Ga$_{2}$AlIn$_{3}$P$_{2}$As$_{4}$ (C222) by MACE-MPA-0 (machine-learned potential) → unit cell volume (Z = 2) 613.7 Å³, volume per atom 25.57 Å³